Computed values

1. Rb<sub>2</sub>Sn<sub>2</sub>O<sub>3</sub> in Pmmn: a model fitted to full electron-phonon transport (PBEsol, on bands fitted to HSE06's) optimised power factor S²σ for hole doping (directional mean, model calibrated on full matrix elements) 3.1 μW/(cm K²)